Simulation summary

DFT-LDA run on Bi1 O8 Sb1 Y2 (space group #65) finished: unit cell volume = 319.1 Å³, number of atoms in the cell = 24, volume per atom = 13.29 Å³